Simulation summary

Crystal  Symmetry  Functional  Result
Rh₆Nb₂B  R-3m  r²SCAN  crystallographic density Dx 10.86 g/cm³; energy of cohesion 6.27 eV/atom; total DOS at the Fermi energy 0.502 per eV per atom
Mn₄VB₂P  I4/mcm  r²SCAN  crystallographic density Dx 6.46 g/cm³; E_hull (compound itself excluded from the hull) 46 meV atom⁻¹; energy of cohesion 4.68 eV/atom; total DOS at the Fermi energy 0.33 per eV per atom
Zn₂Co₄Gd₃Si₆  I4/mmm  r²SCAN  crystallographic density Dx 7.16 g/cm³; E_hull (compound itself excluded from the hull) 14 meV atom⁻¹; energy of cohesion 4.76 eV/atom; total DOS at the Fermi energy 0.37 per eV per atom
BiFeIrO6  P312  r2SCAN+U  crystallographic density Dx 8.11 g/cm³; total DOS at the Fermi energy 0.038 per eV per atom
MnY₂SbO₇  Imma  r2SCAN+U  crystallographic density Dx 5.79 g/cm³; E_hull (compound itself excluded from the hull) 8 meV atom⁻¹
Mo₄Fe₂O₁₅  P-6  r2SCAN+U  crystallographic density Dx 2.61 g/cm³
YCCl  P2₁/c  r2SCAN+rVV10  crystallographic density Dx 3.78 g/cm³; E_hull (compound itself excluded from the hull) 55 meV atom⁻¹; energy of cohesion 5.96 eV/atom; total DOS at the Fermi energy 0.23 per eV per atom
V₂TaB₄  Immm  r²SCAN  crystallographic density Dx 8.52 g/cm³; E_hull (compound itself excluded from the hull) 6 meV atom⁻¹; energy of cohesion 6.86 eV/atom; total DOS at the Fermi energy 0.37 per eV per atom
AgRbBr₄  P2₁/c  r2SCAN+rVV10  crystallographic density Dx 4.42 g/cm³; E_hull (compound itself excluded from the hull) 58 meV atom⁻¹; energy of cohesion 2.47 eV/atom
potassium hexachloroniobate(V)  I-4  r2SCAN+rVV10  crystallographic density Dx 2.50 g/cm³; energy of cohesion 3.73 eV/atom
MgLiRbI₄  I-4  r²SCAN  crystallographic density Dx 3.44 g/cm³; E_hull (compound itself excluded from the hull) 15 meV atom⁻¹; energy of cohesion 2.70 eV/atom
GaLa₂I₂  P-3m1  r2SCAN+rVV10  crystallographic density Dx 5.39 g/cm³; E_hull (compound itself excluded from the hull) 118 meV atom⁻¹; energy of cohesion 4.10 eV/atom; total DOS at the Fermi energy 0.46 per eV per atom
MgRbSb  P4/nmm  r2SCAN+rVV10  crystallographic density Dx 3.83 g/cm³; E_hull (compound itself excluded from the hull) -116 meV atom⁻¹; energy of cohesion 2.55 eV/atom
Co2NiBe5  I4/mmm  r²SCAN  crystallographic density Dx 5.49 g/cm³; energy of cohesion 4.41 eV/atom; total DOS at the Fermi energy 0.286 per eV per atom
MnNdGe  P4/nmm  r²SCAN  crystallographic density Dx 6.94 g/cm³; E_hull (compound itself excluded from the hull) -34 meV atom⁻¹; total DOS at the Fermi energy 0.08 per eV per atom
ThMnNi4  Pmma  r²SCAN  crystallographic density Dx 9.98 g/cm³; E_hull (compound itself excluded from the hull) 7 meV atom⁻¹; energy of cohesion 4.99 eV/atom; total DOS at the Fermi energy 0.54 per eV per atom
AlGaMn  I4mm  r²SCAN  crystallographic density Dx 5.77 g/cm³; E_hull (compound itself excluded from the hull) 106 meV atom⁻¹; energy of cohesion 3.35 eV/atom; total DOS at the Fermi energy 0.30 per eV per atom
LiH₅TeO₆  P1  r²SCAN  crystallographic density Dx 3.56 g/cm³; E_hull (compound itself excluded from the hull) 28 meV atom⁻¹; energy of cohesion 3.69 eV/atom
Ni2ZrN2  P-3m1  r²SCAN  crystallographic density Dx 7.42 g/cm³; E_hull (compound itself excluded from the hull) 281 meV atom⁻¹; energy of cohesion 5.48 eV/atom; total DOS at the Fermi energy 0.32 per eV per atom
Sn₂MnLi₃O₇  C2/c  r2SCAN+U  crystallographic density Dx 5.06 g/cm³; E_hull (compound itself excluded from the hull) 68 meV atom⁻¹
Cd₈Ag₅Pd₃  Pm-3m  r²SCAN  crystallographic density Dx 10.14 g/cm³; E_hull (compound itself excluded from the hull) 6 meV atom⁻¹; energy of cohesion 2.41 eV/atom; total DOS at the Fermi energy 0.30 per eV per atom
Cu₃KO₄  P4/mmm  r2SCAN+rVV10  crystallographic density Dx 4.43 g/cm³; E_hull (compound itself excluded from the hull) 43 meV atom⁻¹; energy of cohesion 4.03 eV/atom
PaRbF₆  P-31c  r²SCAN  crystallographic density Dx 4.07 g/cm³; E_hull (compound itself excluded from the hull) 33 meV atom⁻¹; energy of cohesion 5.38 eV/atom
WTa₃B₃C  Cmcm  GGA-PBE  crystallographic density Dx 14.41 g/cm³; E_hull (compound itself excluded from the hull) -9 meV atom⁻¹; energy of cohesion 8.09 eV/atom; total DOS at the Fermi energy 0.19 per eV per atom